DFT results

Compound, Case, Theory, Remark, Result
F interstitial at the interface between Si0.5Ge0.5 and the Ge(001) substrate, 1.55×10¹⁴/cm², HSE06 hybrid DFT, the alloy is an ordered stand-in, segregation energy (from the interior of Ge) -0.28 eV; segregation energy (from the interior of Si0.5Ge0.5) -0.10 eV; partition energy (inside Si0.5Ge0.5 less inside Ge) -0.18 eV
"Ti5Si3(0001)//Si0.5Ge0.5(111) interface, Se on Ge/Si site", 1.88×10¹⁴/cm², r2SCAN meta-GGA, another sort of site lies lower; the contact is strongly strained; a lone dopant may differ; an idealized interface; this method failed its lab check, segregation energy (from the interior of Si0.5Ge0.5) -2.50 eV; segregation energy (from the interior of Ti5Si3) -0.71 eV; partition energy (inside Ti5Si3 less inside Si0.5Ge0.5) -1.79 eV